Computed values

Crystal  Symmetry  Theory  Conventional cell volume [Å³]  Number of atoms in the cell
SnSi₂O₆  C222  MACE-MPA-0 (machine-learned potential)  296.8  18